Calculated properties

r2SCAN with HSE06 band edges run on Dy2O3 in Ia-3, B on Dy's site, site 8a at 0 0 0, in the growth that favours it most finished: defect formation energy at the valence band maximum (q = +4) = 0.34 eV, defect formation energy at the valence band maximum (q = +3) = 0.94 eV, defect formation energy at the valence band maximum (q = +2) = 1.74 eV, defect formation energy at the valence band maximum (q = +1) = 1.81 eV, defect formation energy at the valence band maximum (q = 0) = 3.13 eV, defect formation energy at the valence band maximum (q = -1) = 8.17 eV
r2SCAN+rVV10 with HSE06 band edges run on AgIn₂PSe₂ in I-4m2, P antisite on the Se site, at the chemical potential limit most favorable to the defect finished: defect formation energy at the valence band maximum (q = +1) = 1.24 eV, defect formation energy at the valence band maximum (q = 0) = 0.78 eV, defect formation energy at the valence band maximum (q = -1) = 1.45 eV
r2SCAN with HSE06 band edges run on ordered Mg₀.₇₅Hg₀.₂₅S in Pmn2₁, S antisite on the Hg site, at the chemical potential limit most favorable to the defect finished: defect formation energy at the valence band maximum (q = +3) = 1.02 eV, defect formation energy at the valence band maximum (q = +2) = 0.84 eV, defect formation energy at the valence band maximum (q = +1) = 1.28 eV, defect formation energy at the valence band maximum (q = 0) = 2.20 eV, defect formation energy at the valence band maximum (q = -1) = 4.29 eV, defect formation energy at the valence band maximum (q = -2) = 6.53 eV
r2SCAN+rVV10 with HSE06 band edges run on ordered Mg₀.₅Cd₀.₅Te in Pmn2₁, Al replacing Mg, at the chemical potential limit most favorable to the defect finished: defect formation energy at the valence band maximum (q = +1) = -1.07 eV, defect formation energy at the valence band maximum (q = -1) = 3.52 eV
r2SCAN with HSE06 band edges run on strontium tantalum nitride Sr₂TaN₃ in C2/c, vacancy on the Ta sublattice, at the chemical potential limit most favorable to the defect finished: defect formation energy at the valence band maximum (q = -4) = 14.63 eV, defect formation energy at the valence band maximum (q = -5) = 17.46 eV
r2SCAN with HSE06 band edges run on Ge₃O₄ in P4₂/mbc, vacancy on the O sublattice, 8g site at (0.33, 0.83, 0.25), under growth conditions most favorable to the defect (remark: further charges may be stable) finished: defect formation energy at the valence band maximum (q = +2) = 0.02 eV, defect formation energy at the valence band maximum (q = +1) = 0.64 eV, defect formation energy at the valence band maximum (q = 0) = 1.75 eV, defect formation energy at the valence band maximum (q = -1) = 3.90 eV, defect formation energy at the valence band maximum (q = -2) = 6.17 eV
r2SCAN with HSE06 band edges run on 4M-YSeF, Y self-interstitial, at the chemical potential limit most favorable to the defect finished: defect formation energy at the valence band maximum (q = +3) = -1.93 eV, defect formation energy at the valence band maximum (q = +2) = -0.62 eV, defect formation energy at the valence band maximum (q = +1) = 1.46 eV, defect formation energy at the valence band maximum (q = 0) = 4.05 eV, defect formation energy at the valence band maximum (q = -1) = 7.06 eV, defect formation energy at the valence band maximum (q = -2) = 10.11 eV
r2SCAN with HSE06 band edges run on ordered Mg₀.₈Cd₀.₂S in I-4m2, vacancy on the Cd sublattice, at the chemical potential limit most favorable to the defect finished: defect formation energy at the valence band maximum (q = -2) = 6.04 eV
r2SCAN with HSE06 band edges run on SrAg₂SiS₄ in I222, La replacing Sr, at the chemical potential limit most favorable to the defect (remark: further charges may be stable) finished: defect formation energy at the valence band maximum (q = +1) = 0.47 eV
r2SCAN with HSE06 band edges run on BaAl(BO3)F2 in P-62c, O on F's site, in the growth that favours it most finished: defect formation energy at the valence band maximum (q = +1) = 0.04 eV, defect formation energy at the valence band maximum (q = 0) = 1.72 eV, defect formation energy at the valence band maximum (q = -1) = 4.63 eV
r2SCAN with HSE06 band edges run on Al₂CS in I-42d, B replacing C, at the chemical potential limit most favorable to the defect finished: defect formation energy at the valence band maximum (q = +3) = 1.66 eV, defect formation energy at the valence band maximum (q = +2) = 1.06 eV, defect formation energy at the valence band maximum (q = +1) = 1.20 eV, defect formation energy at the valence band maximum (q = 0) = 2.02 eV, defect formation energy at the valence band maximum (q = -1) = 3.65 eV
r2SCAN+rVV10 with HSE06 band edges run on scandium indium zirconium selenide Sc₃In₃ZrSe₈ in R-3m, Sc antisite on the Zr site, at the chemical potential limit most favorable to the defect finished: defect formation energy at the valence band maximum (q = 0) = -0.01 eV, defect formation energy at the valence band maximum (q = -1) = -0.01 eV